| Formula | Theory | Remark | Valence band offset Ev(film) − Ev(substrate) [eV] | Conduction band offset Ec(film) − Ec(substrate) [eV] | experiment |
|---|---|---|---|---|---|
| Pnma NdBO3(101) on R-3c Al2O3(01-12) | r2SCAN+rVV10 with HSE06 band edges | 4f levels left out | -0.304 | -2.08 | - |
| Fdd2 Ba3P4(010) on P63mc ZnO(11-20) | r2SCAN+rVV10 with HSE06 band edges | - | 2.44 | 0.990 | - |
| P-4m2 InGaSb2(100) [zincblende (110)]/I-42d ZnSnP2(110) interface | r2SCAN+rVV10 with HSE06 band edges | - | 0.509 | -1.10 | - |
| F-43m TiPtSn(110)/F-43m BN(110) interface | r2SCAN+rVV10 with HSE06 band edges | - | 2.14 | -2.44 | - |
| Fdd2 Ag2O3(010)/F-43m AlP(100) interface | r2SCAN+rVV10 with HSE06 band edges | - | -0.81 | -1.38 | - |
| Im-3 IrAs3(110)/Fm-3m NaH(100) interface | r2SCAN+rVV10 with HSE06 band edges | - | 2.64 | -1.53 | - |
| C2/c Ta2O5(100)/P42/mnm Bi2MgO6(101) interface | r2SCAN+rVV10 with HSE06 band edges | - | 0.20 | 3.82 | - |
| I-42d CuGaTe2(110)/P-4m2 InGaAs2(112) [zincblende (110)] interface, coincidence cell 2 | r2SCAN+rVV10 with HSE06 band edges | not checked against measurements | 0.12 | 0.76 | - |
| P21/c SrNb2O6(101)/Fdd2 PdF4(110) interface | r2SCAN+rVV10 with HSE06 band edges | - | 1.25 | 2.81 | - |
| F-43m BP(110) on P2/c MgWO4(010) | r2SCAN+rVV10 with HSE06 band edges | - | 2.97 | 0.11 | - |
| Pca21 CoAsS(010)/I-4 Cu2ZnSnS4(100) interface | r2SCAN+rVV10 with HSE06 band edges | - | -0.139 | 0.316 | - |
| Ia-3 Sc2O3(100) on I4/mmm Ba3In2O6(001) | r2SCAN+rVV10 with HSE06 band edges | - | -0.91 | 2.66 | - |
| Fd-3m ZnFe2O4(110)/Fd-3m Mg2GeO4(110) interface | r2SCAN+rVV10 with HSE06 band edges | - | 1.66 | -0.705 | - |
| P63/mmc MoS2(0001)/Fm-3m BaS(100) interface | r2SCAN+rVV10 with HSE06 band edges | - | -0.177 | -1.80 | - |
| P63mc ZnO(10-10)/Pnnm FeP2(010) interface | r2SCAN+rVV10 with HSE06 band edges | - | -1.34 | -0.431 | - |
| P-4m2 AlInP2(112) [zincblende (110)]/I-42d AgInS2(110) interface, coincidence cell 2 | r2SCAN+rVV10 with dielectric-dependent hybrid r2SCAN band edges | not checked against measurements | 0.34 | 0.96 | - |
| P63mc GaN(0001)A/R-3m YOF(0001) interface | r2SCAN+rVV10 with HSE06 band edges | - | 0.41 | -3.05 | - |
| P42/mnm MgF2(100)/Fm-3m BaSe(100) interface | r2SCAN+rVV10 with HSE06 band edges | - | -5.17 | 1.79 | - |
| Fm-3m RbCl(100)/Pnma Ca2GeO4(101) interface | r2SCAN+rVV10 with HSE06 band edges | - | -1.01 | -0.175 | - |
| F-43m InAs(110)/Fm-3m GeTe(100) interface, coincidence cell 3 | r2SCAN+rVV10 with HSE06 band edges | - | -0.760 | -0.751 | - |
| F-43m ZnTe(100) on Fm-3m PrN(100), fit 2 | r2SCAN+rVV10 with HSE06 band edges | 4f levels left out | 0.281 | 1.90 | - |
| Ibam SiSe2(100)/C2/c Ta2O5(100) interface | r2SCAN+rVV10 with HSE06 band edges | - | 2.12 | 0.0877 | - |
| Pca21 ZrO2(100)/I41/a CaZnF4(001) interface | r2SCAN+rVV10 with HSE06 band edges | - | 1.73 | -0.59 | - |
| I-42d CuInSe2(101)/P63/mmc InGaO3(0001) interface | r2SCAN+rVV10 with HSE06 band edges | - | 2.69 | 0.133 | - |
| P-3m1 La2O2Se(01-11)/Pmn21 Cu2MgSiS4(110) interface | r2SCAN+rVV10 with HSE06 band edges | - | -0.29 | -0.13 | - |
| C2/m Al2O3(100)/C2/m Ga2O3(100) interface | r2SCAN+rVV10 with HSE06 band edges | - | 0.48 | 2.95 | the interface of Al2O3 with Ga2O3 (β): conduction band offset = 1.5 eV (in size, (-201) face, Al2O3 by plasma-enhanced ALD, n-type Ga2O3); the interface of Ga2O3 with Al2O3: valence band offset = 0.86 eV (Al2O3's edge is the higher, film, sputtered Al2O3, type II, XPS) |
| F-43m GaAs(110) on R-3m Ba3V2O8(01-12) | r2SCAN+rVV10 with HSE06 band edges | - | 3.73 | -0.302 | - |
| Pa-3 PtP2(100)/C2/m Al2O3(100) interface | r2SCAN+rVV10 with HSE06 band edges | - | 1.50 | -3.38 | - |
| Pnma MoO3(100) on I4/mmm Ba4Sb2O(001) | r2SCAN+rVV10 with HSE06 band edges | - | -2.87 | -0.618 | - |
| Fm-3m CeO2(110)/F-43m InSb(110) interface | r2SCAN+rVV10 with HSE06 band edges | - | -2.97 | 0.42 | - |
| Pm-3m KZnF3(110)/P42/mnm SnO2(100) interface | r2SCAN+rVV10 with HSE06 band edges | - | -0.718 | 2.81 | - |
| Fm-3m BaTe(100)/Fd-3m Si(100) interface | r2SCAN+rVV10 with HSE06 band edges | - | -0.84 | 0.09 | - |